Computed values

- cubic perovskite PrAlO3: r2SCAN elastic shear modulus 154 GPa, Young's modulus E 374 GPa
- wurtzite AlN (P6_3mc, #186), +2% biaxial strain in the (0001) plane: GLLB-SC directional harmonic mean hole mass ⟨1/mh*⟩⁻¹ 0.674 m₀
- ZnTe (F-43m), +2% uniaxial strain along [111]: PBEsol transverse elastic wave velocity in the polycrystal 2.057 km s⁻¹, Debye temperature derived from elastic moduli 224.3 K; vs experimental value: unstrained ZnTe (F-43m): Debye temperature = 219.3 K (calorimetric, extrapolated to 0 K)
- Li2Ba2BeAs4 (Ibam, #72): r2SCAN+rVV10 volume 22.4 Å^3/atom